{"formula": "monoclinic FeInAlF6", "sg": "No. 5", "xc": "r2SCAN+U", "C46 [GPa]": 3.7}
{"formula": "orthorhombic Sr3MgAl", "sg": "No. 63", "xc": "DFT (r2SCAN)", "C44 [GPa]": 17.6, "C55 [GPa]": 11.1, "C66 [GPa]": 18.6}
{"formula": "ZrS2", "sg": "P63mc", "xc": "r2SCAN+rVV10 and r2SCAN", "C11 [GPa]": 141, "C12 [GPa]": 29.1, "C13 [GPa]": 9.4, "C33 [GPa]": 34.1, "C44 [GPa]": 6.5}
{"formula": "triclinic Zn2FeV3O11", "sg": "No. 2", "xc": "r2SCAN+U", "C44 [GPa]": 40.2, "C55 [GPa]": 31.6, "C66 [GPa]": 38.7, "C14 [GPa]": -3.1, "C15 [GPa]": 1.7, "C16 [GPa]": -5.5}
{"formula": "Y2Ni2Pd", "sg": "Immm", "xc": "DFT (r2SCAN)", "C44 [GPa]": 15.4, "C55 [GPa]": 30.0, "C66 [GPa]": 46.4}
{"formula": "tetragonal SrPdIn3", "sg": "No. 107", "xc": "DFT (r2SCAN)", "C11 [GPa]": 84.1, "C12 [GPa]": 29.1, "C13 [GPa]": 53.7, "C33 [GPa]": 82.7, "C44 [GPa]": 21.9, "C66 [GPa]": 21.6}
{"formula": "SrPdAu", "sg": "Imma", "xc": "DFT (r2SCAN)", "C11 [GPa]": 131, "C12 [GPa]": 53.9, "C13 [GPa]": 77.9, "C22 [GPa]": 136, "C23 [GPa]": 65.3, "C33 [GPa]": 121}
{"formula": "orthorhombic Lu3BC3", "sg": "No. 63", "xc": "DFT (r2SCAN)", "C44 [GPa]": 38.3, "C55 [GPa]": 20.4, "C66 [GPa]": 110}
{"formula": "rhombohedral Y2NiCoO6", "sg": "No. 148", "xc": "r2SCAN+U", "C15 [GPa]": -29.2}
{"formula": "tetragonal ScMn2Ga5", "sg": "No. 139", "xc": "DFT (r2SCAN)", "C11 [GPa]": 172, "C12 [GPa]": 39.1, "C13 [GPa]": 49.4, "C33 [GPa]": 171, "C44 [GPa]": 63.1, "C66 [GPa]": 68.8}
{"formula": "YCoB", "sg": "P4/nmm", "xc": "r2SCAN+rVV10", "C11 [GPa]": 255, "C12 [GPa]": 56.5, "C13 [GPa]": 44.8, "C33 [GPa]": 127, "C44 [GPa]": 50.9, "C66 [GPa]": 113}
{"formula": "triclinic W2OF8", "sg": "No. 1", "xc": "r2SCAN+U+rVV10", "C24 [GPa]": -1.3, "C25 [GPa]": 2.9, "C26 [GPa]": 3.4, "C34 [GPa]": 11.5, "C35 [GPa]": 25.2, "C36 [GPa]": 1.9}
{"formula": "tetragonal Ag2SO4", "sg": "No. 121", "xc": "DFT (r2SCAN)", "C11 [GPa]": 114, "C12 [GPa]": 73.1, "C13 [GPa]": 35.9, "C33 [GPa]": 35.2, "C44 [GPa]": 6.4, "C66 [GPa]": 11.3}
{"formula": "olivine-type NaGdGeO4", "xc": "DFT (r2SCAN)", "C44 [GPa]": 40.5, "C55 [GPa]": 47.1, "C66 [GPa]": 44.7}
{"formula": "monoclinic Pd2Te2Se", "sg": "No. 11", "xc": "DFT (r2SCAN)", "C46 [GPa]": -6.8}
{"formula": "tetragonal LaTe2", "sg": "No. 129", "xc": "r2SCAN+rVV10", "C11 [GPa]": 93.5, "C12 [GPa]": 54.7, "C13 [GPa]": 31.6, "C33 [GPa]": 105, "C44 [GPa]": 27.9, "C66 [GPa]": 29.4}
{"formula": "tetragonal Hf4PtAg", "sg": "No. 123", "xc": "DFT (r2SCAN)", "C11 [GPa]": 223, "C12 [GPa]": 90.3, "C13 [GPa]": 115, "C33 [GPa]": 164, "C44 [GPa]": 76.8, "C66 [GPa]": 62.4}
{"formula": "triclinic La2SiO4(CN2)", "sg": "No. 2", "xc": "DFT (r2SCAN)", "C11 [GPa]": 208, "C12 [GPa]": 70.4, "C13 [GPa]": 61.4, "C22 [GPa]": 185, "C23 [GPa]": 56.6, "C33 [GPa]": 179}
{"formula": "rhombohedral YMn3(BO3)4", "sg": "No. 146", "xc": "r2SCAN+U and HSE06", "C15 [GPa]": 2.8}
{"formula": "monoclinic AgBi", "sg": "No. 11", "xc": "r2SCAN+rVV10", "C11 [GPa]": 83.7, "C12 [GPa]": 66.8, "C13 [GPa]": 62.3, "C22 [GPa]": 90.2, "C23 [GPa]": 66.0, "C33 [GPa]": 114}
{"formula": "Y2Zn2Al", "sg": "Cmmm", "xc": "DFT (r2SCAN)", "C11 [GPa]": 121, "C12 [GPa]": 52.2, "C13 [GPa]": 58.8, "C22 [GPa]": 120, "C23 [GPa]": 46.6, "C33 [GPa]": 82.6}
{"formula": "triclinic NbS2F2", "sg": "No. 2", "xc": "r2SCAN+rVV10", "C45 [GPa]": 1.8, "C46 [GPa]": -2.6, "C56 [GPa]": -1.4}
{"formula": "monoclinic Sr2MgSn2", "sg": "No. 12", "xc": "DFT (r2SCAN)", "C46 [GPa]": 2.2}
{"formula": "cubic ScMgRhZn", "sg": "No. 216", "xc": "DFT (r2SCAN)", "C11 [GPa]": 135, "C12 [GPa]": 87.5, "C44 [GPa]": 54.5}